Calculated properties

According to r²SCAN, gadolinium platinum fluoride (GdPtF7) (P21/c, no. 14) has an E_above_hull of 0.0 meV atom⁻¹, a cohesion energy of 4.58 eV atom⁻¹, a ρ_calc of 6.21 g cm⁻³ and a spin-orbit-corrected formation energy per atom of -2.834 eV atom⁻¹.
According to r²SCAN+rVV10, barium nitride (Ba2N) (R-3m, no. 166) has an E_above_hull of 0.0 meV atom⁻¹, a cohesion energy of 3.72 eV atom⁻¹ and a ρ_calc of 4.61 g cm⁻³.